Simulation summary

| compound | space group | theory | result |
|---|---|---|---|
| rhombohedral (NH4)2Pb2BiTe3F3 | R3m | optB86b-vdW | conventional cell volume (hexagonal axes) 1005 Å³; number of formula units Z 3 |
| orthorhombic rubidium barium indium arsenide (Rb2BaInAs2) | Pmc21 | r²SCAN+rVV10 | conventional cell volume (Z = 2) 406.0 Å³ |